Computed values

- BaPdSe<sub>2</sub>O<sub>6</sub> (C2/c): r2SCAN unit cell volume 691.6 Å³, number of atoms in the cell 40
- Au<sub>2</sub>MgZn (P4/mmm): r2SCAN volume of the conventional unit cell (4 atoms) 66.03 Å³
- BaCrSe<sub>3</sub> (Pm-3m): AM05 (remark: not the ground state) cell volume (Z = 1) 119.9 Å³
- Ti<sub>4</sub>CuTe<sub>8</sub> (F-43m): r2SCAN volume of the conventional unit cell 1416 Å³, number of atoms in the cell 52
- diamond-cubic germanium (Fd-3m): LAK unit cell volume (8 atoms) 194.4 Å³, volume per atom 24.30 Å³
- Ba<sub>2</sub>Bi<sub>2</sub>O<sub>2</sub>Te<sub>3</sub> (C2/m): r2SCAN conventional cell volume (Z = 2) 554.4 Å³
- Y2O2Se (I4/mmm): r2SCAN cell volume V (Z = 2) 176.3 Å³
- Rb<sub>2</sub>KRhCl<sub>6</sub> (P-3m1): HSE06 unit cell volume 342.0 Å³, number of atoms in the cell 10
- rock-salt tin(II) selenide: r2SCAN unit-cell volume 217.4 Å³, number of atoms in the cell 8
- VZnHgGa (Pmma): PBEsol unit-cell volume 123.3 Å³, number of atoms in the cell 8
- CaC<sub>2</sub> (calcium acetylide) (I4/mmm): PET-OMATPES (a learned potential that was trained on r2SCAN), at its own relaxed structure and not DFT's volume of the conventional unit cell 95.88 Å³, number of formula units Z 2, volume per atom 15.98 Å³
- zinc-blende gallium(III) phosphide (F-43m): PBE cell volume (Z = 4) 166.9 Å³
- C13H12Cl2N2OZn (P-1): HSE06+D3 volume of the unit cell 706.8 Å³, number of formula units Z 2
- SmPtGe<sub>2</sub> (Immm): r2SCAN unit cell volume 633.0 Å³, number of atoms in the cell 32
- Sc<sub>5</sub>Sn<sub>3</sub> (P6<sub>3</sub>/mcm): r2SCAN cell volume V 374.6 Å³, number of formula units Z 2
- A15 triniobium germanide (Pm-3n): r2SCAN unit-cell volume (Z = 2) 136.2 Å³
- LiB2C4 (Amm2): PET-OMAD-S (machine-learned potential) unit cell volume (14 atoms) 132.5 Å³
- ScHI2 (R3m): rVV10 cell volume V (hexagonal axes) 289.2 Å³, number of formula units Z 3
- Ta<sub>3</sub>W<sub>4</sub> (I4/mmm): EAM (force field) unit cell volume 232.8 Å³, number of atoms in the cell 14
- Ta<sub>2</sub>Ti<sub>2</sub>WRu<sub>3</sub> (P4mm): HSE06 cell volume V 122.7 Å³, number of formula units Z 1, volume per atom 15.33 Å³
- SnS<sub>2</sub> (tin(IV) sulfide) (P2<sub>1</sub>/c): r2SCAN+D3(BJ) volume of the unit cell (12 atoms) 329.4 Å³
- LiIn(IO<sub>3</sub>)<sub>4</sub> (P-1): r2SCAN+rVV10 unit cell volume (18 atoms) 265.5 Å³
- TiNb2TaCo4Si4 (Pmm2): PBEsol cell volume (12 atoms) 157.1 Å³
- AuS<sub>2</sub>I (C222<sub>1</sub>): rev-vdW-DF2 cell volume V 472.2 Å³, number of atoms in the cell 16
- Ca<sub>2</sub>BiI (C2/c): r2SCAN unit cell volume 1132 Å³, number of atoms in the cell 32
- RuIr<sub>2</sub>Si<sub>6</sub> (I4/mmm): PBEsol unit cell volume 273.0 Å³, number of formula units Z 2, volume per atom 15.17 Å³
- tetragonal rutile stannic oxide: PBE+D3 unit cell volume 74.98 Å³, number of atoms in the cell 6
- TaRe2Se4Te2 (P3m1): r2SCAN+D3(BJ) volume of the conventional unit cell (Z = 1) 212.2 Å³
- RhPtAl<sub>2</sub> (Cmmm): HSE06 cell volume V (Z = 2) 110.0 Å³
- Ag<sub>3</sub>Sb<sub>2</sub> (Ibam): r2SCAN cell volume V 452.5 Å³, number of formula units Z 4
- Y<sub>2</sub>Fe<sub>8</sub>SiGe (Immm): PBEsol volume of the unit cell 329.4 Å³, number of atoms in the cell 24
- Ta<sub>3</sub>Nb<sub>5</sub>Au<sub>2</sub> (Amm2): N12 conventional cell volume 349.7 Å³, number of formula units Z 2